[DFT-PBEsol] Sr₃InGaSn₂ (Imm2): unit cell volume = 440.6 Å³, number of formula units Z = 2
[r²SCAN+rVV10] Ga₂SnSe₃ (P3m1): unit cell volume = 162.0 Å³, number of atoms in the cell = 6
[DFT (r2SCAN)] Sc3In2N5 (P-3m1): cell volume V = 711.6 Å³, number of atoms in the cell = 60
[r²SCAN+rVV10] CsRbSnS₃ (C2/m): volume of the conventional unit cell = 811.4 Å³, number of atoms in the cell = 24, volume per atom = 33.81 Å³